Computed values

* full-Heusler Pd2SnTi: r2SCAN avg. Bader charge (Pd) -0.89 e, avg. Bader charge (Ti) 1.48 e, avg. Bader charge (Sn) 0.31 e
* orthorhombic Fe2Ni (Pnma): r2SCAN net magnetic moment μ 2.11 μB/atom
* orthorhombic AsSeSn (Pnna): PET-OMat-S+D3(BJ) (machine-learned potential) bulk modulus 25 GPa
* triclinic C9H10ClCuNO3P (P-1): r2SCAN+rVV10 shifted to the HSE06 gap threshold energy for direct absorption of 1 per micrometer 3.57 eV, calculated absorption onset relative to the band gap 0.14 eV, threshold energy for direct absorption of 10 per micrometer 3.74 eV, optical absorption coefficient for vertical transitions at a wavelength of 589 nm 0.00 per μm, ideal solar cell efficiency for a 0.5 μm thick absorber with direct absorption only 1.0 %
* tetragonal As4Ga2MgSi (I-42m): r2SCAN ρ 4.41 g/cc, energy above the lowest-energy combination of other phases 14 meV per atom, cohesive energy of the solid 3.37 eV per atom
* monoclinic SbSe2 (C2/m): HSE06 with spin–orbit coupling m_h* in the heaviest direction 2.3 mₑ, density of states effective mass of holes 0.67 mₑ, N_v at 300 K 1.4e+19 cm⁻³
* Mg2Pt4Ag2B (I4/mmm): WC calculated energy band gap 0.00 eV
* Mg5Pt6Zn (Cmmm): r2SCAN V_zz at the Zn nucleus -1.84 ×10²¹ V/m², zinc electric field gradient (EFG) asymmetry parameter 0.11, size of the Zn NMR quadrupolar coupling C_Q 5.44 MHz, highest Zn NQR frequency 1.63 MHz